Computed values

Within r2SCAN+rVV10 with HSE06 band edges, F-43m zinc telluride (110)/F-43m cadmium selenide (110) is found to have a band offset VBM(film) − VBM(substrate) of 0.82 eV. In the lab, the interface of ZnTe with CdSe shows a valence band offset of 0.7 eV (ZnTe's edge is the higher, derived from conduction offset and gaps).
I41/amd calcium chromate (110)/Pn-3m cuprous oxide (111) was studied in r2SCAN+rVV10 with HSE06 band edges, where its band offset VBM(film) − VBM(substrate) equals -2.45 eV and its band offset CBM(film) − CBM(substrate) equals -0.843 eV.